Calculated properties

CaZnSn (space group P63/mmc), (0001) surface, ending in Ca over ZnSn and, on the other side, ending in ZnSn over Ca; DFT (r2SCAN); mean surface energy 1.07 J/m²; mean tensile surface stress averaged over directions -0.5 N/m
IrPd4In5 (space group P4/mmm, #123); DFT (r2SCAN); elastic constant (C11) 183 GPa; elastic constant (C12) 119 GPa; elastic constant (C13) 137 GPa; elastic constant (C33) 157 GPa; elastic constant (C44) 64.6 GPa; elastic constant (C66) 57.1 GPa
CaIr2SiPb (space group I4mm, #107); PET-OMAD-S (machine-learned potential); elastic constant C44 41.78 GPa; Poisson's ratio (Hill average) 0.295; longitudinal speed of sound in a polycrystal 3.816 km/s; transverse speed of sound in a polycrystal 2.059 km/s; elastic Debye temperature 254.0 K
pseudowollastonite-type barium metagermanate, electron carriers; HSE06+SOC; highest power factor over relaxation time (300 K) 2.8 ×10¹⁰ W/(m K² s); highest power factor over relaxation time (600 K) 7.7 ×10¹⁰ W/(m K² s); highest power factor over relaxation time (900 K) 14 ×10¹⁰ W/(m K² s)